DFT results

According to r2SCAN, Hf6ZnAl2 (space group P-62m) has an electronic density of states N(E_F) with SO coupling of 0.78 per eV per atom and a cohesive energy including spin-orbit coupling of 5.24 eV atom⁻¹.

At the r2SCAN level, Ba3Pt2Sn3 (space group Cmcm) shows an electronic density of states N(E_F) with SO coupling of 0.50 per eV per atom.

At the r2SCAN level, Sc8Ni2Au (space group C2/m) shows an electronic density of states N(E_F) with SO coupling of 0.77 per eV per atom.

According to r2SCAN, FePd5Pt6 (space group Cmmm) has an electronic density of states N(E_F) with SO coupling of 1.02 per eV per atom.

According to r2SCAN, CuAu3Zn4 (space group R-3m) has an electronic density of states N(E_F) with SO coupling of 0.24 per eV per atom.

At the r2SCAN level, SrPdSn2 (space group R-3m) shows an electronic density of states N(E_F) with SO coupling of 0.30 per eV per atom.

At the r2SCAN level, Hf2VIn (space group P4/mmm) shows an electronic density of states N(E_F) with SO coupling of 0.51 per eV per atom.

At the r2SCAN level, BaAu2In2 (space group Pnma) shows an electronic density of states N(E_F) with SO coupling of 0.56 per eV per atom.

At the r2SCAN level, Sr2Au6Si3 (space group P-62m) shows an electronic density of states N(E_F) with SO coupling of 0.44 per eV per atom.

According to r2SCAN+U+rVV10, LiTl3Mn2Br9 (space group P-3m1) has an electronic density of states N(E_F) with SO coupling of 0.12 per eV per atom.

At the r2SCAN level, La2Pt4GaP3 (space group P-4m2) shows an electronic density of states N(E_F) with SO coupling of 0.39 per eV per atom.

At the r2SCAN level, PtTi4S8 (space group C2/m) shows an electronic density of states N(E_F) with SO coupling of 0.24 per eV per atom and a cohesive energy including spin-orbit coupling of 5.00 eV atom⁻¹.

According to r2SCAN, La2Zn2Sn (space group P4/mbm) has an electronic density of states N(E_F) with SO coupling of 0.51 per eV per atom.

At the r2SCAN level, Ba2Pt4AgGa3 (space group P-4m2) shows an electronic density of states N(E_F) with SO coupling of 0.44 per eV per atom.

According to r2SCAN, La2PdAu (space group P21/m) has an electronic density of states N(E_F) with SO coupling of 0.87 per eV per atom.

At the r2SCAN+rVV10 level, FeTaTe2 (space group P21/c) shows an electronic density of states N(E_F) with SO coupling of 0.22 per eV per atom.